Sc6P2S3 (space group C2/m) by r2SCAN => calculated band gap 0.00 eV
ordered CdSe$_{0.75}$S$_{0.25}$ (space group No. 31), N on the S site (NS) by the study of a defect (r2SCAN+rVV10, against HSE06's band edges) => mid-gap defect formation energy in the most favourable chemical-potential limit 2.83 eV
VP$_{2}$O$_{4}$Cl$_{7}$ (space group No. 2) by r2SCAN+rVV10 shifted to the HSE06 gap => refractive index extrapolated to infinite wavelength 1.81, high-frequency dielectric constant ε$_{∞}$ 3.28, real part of the complex refractive index at 589 nm 1.87, birefringence Δn at long wavelengths 0.092, refractive-index anisotropy at 589 nm 0.143, Abbe no. 14
Pd2GeSi (space group P21/m), (111) surface by r2SCAN => work function 4.76 eV
CaCu$_{2}$AlSi (space group No. 44) by r2SCAN => ε′(633 nm) 0.41, imaginary part of the dielectric function at 633 nm 14
Tl$_{2}$Mo$_{4}$O$_{13}$ (space group No. 173), temperature: 300 by Boltzmann equation in r2SCAN+U => κ$_{l}$,avg at T = 300 K from r²SCAN+U 0.63 W m-1 K-1, lattice thermal conductivity along the least conductive direction at 300 K (BTE, r2SCAN+U) 0.35 W m-1 K-1, lattice thermal conductivity anisotropy κ$_{max}$/κ$_{min}$ at 300 K (r2SCAN+U, BTE) 2.18, mean relative phonon linewidth at 300 K (BTE, r2SCAN+U) 4.50 %, relative contribution of phonon coherences to the lattice thermal conductivity at 300 K (BTE, r2SCAN+U) 50.00 %
Ga$_{2}$Al$_{2}$BP$_{5}$ (space group No. 160) by PET-OMAD-S (machine-learned potential) => elastic modulus C$_{44}$ 43.33 GPa, ν$_{H}$ 0.271, Vickers hardness (empirical model) 7.280 GPa, longitudinal sound speed in the polycrystalline material 6.896 km s⁻¹, transverse sound velocity v$_{t}$ of the polycrystalline aggregate 3.865 km s⁻¹, Θ$_{D}$ (elastic) 484.4 K
HfS (space group I41md), -2% biaxial strain in the (001) plane by r2SCAN => strain-induced change in total energy 14.55 meV per atom, direction-averaged in-plane stress σ$_{ip}$ (positive for tension) -7.003 GPa
La2PtAgZn4 (space group Amm2) by SevenNet-l3i5 (machine-learned potential) => bulk modulus 75 GPa
SrMoNiP2 (space group I-4m2) by r2SCAN => bulk modulus 87 GPa
MgCuIn4 (space group I4/mcm) by r2SCAN => colour parameter L* 93, a* coordinate in CIELAB color space 0.00, CIELAB b* 0.00, CIELAB chroma C* 0.00
YbBi$_{2}$S$_{4}$ (space group No. 62) by r2SCAN => sulfur 3p occupation number per atom 4.7, mean energy of the filled sulfur 3p states measured from the valence band edge -3.84 eV
amorphous Zn48Al38Sn14 oxide by r2SCAN (remark: a learned potential made the glass) => dielectric constant κ (static) 12.070
calcite-type magnesium carbonate by HSE06 => magnetic moment 0.00 μ_B/atom
ordered YAs$_{0.5}$P$_{0.5}$ (space group No. 123) by PBEsol => near-Fermi-level density of states (DOS, window half-width ≈ 0.2 eV) 0.100 states/eV per atom
ordered Cd$_{0.2}$Zn$_{0.8}$O (space group No. 119) by r2SCAN + SOC (remark: The undoped crystal's own electrons and holes change the coefficient by 10 μV/K or more up to 10¹⁸ per cm³ at 600 K and up to 10¹⁹ at 900 K, and the second set's often at heavier doping and lower temperature too. Those values, of which some even have their sign reversed, hang on the gap, and on giving electrons and holes the same relaxation time. r2SCAN usually makes a gap too narrow. HSE06 gives these bands a gap of 1.88 eV) => intrinsic σ/τ along the a axis at 600 K 0.0084 ×10¹⁸ per Ω m s, intrinsic σ/τ along the a axis at 900 K 0.15 ×10¹⁸ per Ω m s, relaxation-time-normalized electrical conductivity of the undoped crystal parallel to the c axis at 600 K 0.0083 ×10¹⁸ per Ω m s, relaxation-time-normalized electrical conductivity of the undoped crystal parallel to the c axis at 900 K 0.14 ×10¹⁸ per Ω m s